Calculated properties

| Compound | Space group | Functional | Remark | Result |
|---|---|---|---|---|
| RbGe3As3 | Pnma | DFT-r2SCAN | - | unit-cell volume 781.2 Å³; number of formula units Z 4 |
| CuMoF5 | P-1, #2 | r²SCAN+U | - | unit-cell volume 373.8 Å³; number of formula units Z 4 |
| InAl3As2Sb2 | R3m, #160 | DFT-r2SCAN | - | unit-cell volume (hexagonal axes, 24 atoms) 660.4 Å³; volume per atom 27.52 Å³ |
| Ga4As2S3 | Cmc2_1, #36 | r²SCAN+rVV10 | - | unit-cell volume (Z = 4) 808.6 Å³ |
| Sn2Si3Ge3 | Cm, #8 | PET-OMat-S (machine-learned potential) | - | unit-cell volume 404.1 Å³; number of formula units Z 2 |
| C40 TiSi2 | P6222 | DFT-PBEsol | - | unit-cell volume 124.4 Å³; number of atoms in the cell 9; volume per atom 13.82 Å³ |
| KGd2CuS4 | Cmcm, #63 | r²SCAN+rVV10 | - | unit-cell volume 733.4 Å³; number of formula units Z 4 |
| BaEuHfZrO6 | F-43m, #216 | DFT-HSE06 | - | unit-cell volume 574.8 Å³; number of formula units Z 4 |
| V2InC | P6_3/mmc, #194 | DFT-PBEsol | - | unit-cell volume 103.8 Å³; number of formula units Z 2 |
| CdGa4P4Se | R3m, #160 | r²SCAN+SOC | - | unit-cell volume (hexagonal axes, 30 atoms) 649.2 Å³ |
| Cd2Zn3S3Se2 | R-3m, #166 | DFT-PBEsol | - | unit-cell volume (hexagonal axes) 550.6 Å³; number of formula units Z 3 |
| K6MnTe4 | P6_3mc, #186 | r²SCAN+rVV10 | - | unit-cell volume 852.9 Å³; number of atoms in the cell 22 |
| AlGa3P4 | P-43m, #215 | PBE+D3(BJ) | - | unit-cell volume (8 atoms) 164.5 Å³ |
| ScTaGa2 | Pmmm, #47 | DFT-PBEsol | - | unit-cell volume (4 atoms) 67.22 Å³ |
| TiIrZn2 | P2_1/m, #11 | DFT-r2SCAN | - | unit-cell volume (Z = 2) 114.7 Å³ |
| InNi4 | Immm, #71 | MACE-MPA-0 (machine-learned potential) | doubtful: it relaxed to a cell whose proportions differ from the given one's by over 8% | unit-cell volume (10 atoms) 127.4 Å³ |
| Mo2Ru3Ni | P-6m2, #187 | GAM | - | unit-cell volume (6 atoms) 84.59 Å³; volume per atom 14.10 Å³ |
| In4GaSc3N8 | P3m1, #156 | revTPSS | - | unit-cell volume (16 atoms) 237.7 Å³; volume per atom 14.86 Å³ |
| Ca3RuN3 | Cmcm, #63 | DFT-r2SCAN | - | unit-cell volume (28 atoms) 437.6 Å³ |
| Ag5CuSn2 | Immm, #71 | DFT-PBE | - | unit-cell volume 321.0 Å³; number of atoms in the cell 16; volume per atom 20.07 Å³ |
| In2GeSe4 | C2/m | r²SCANh | - | unit-cell volume 353.1 Å³; number of atoms in the cell 14 |
| NaPd3H | Pm-3m, #221 | r²SCAN+rVV10 | - | unit-cell volume (Z = 1) 64.50 Å³; volume per atom 12.90 Å³ |
| monoclinic Y2O3 | C2/m | DFT-PBEsol | - | unit-cell volume 404.3 Å³; number of atoms in the cell 30 |
| Ba3SnTe4Br2 | Cmc2_1, #36 | DFT-r2SCAN | - | unit-cell volume 1705 Å³; number of atoms in the cell 40 |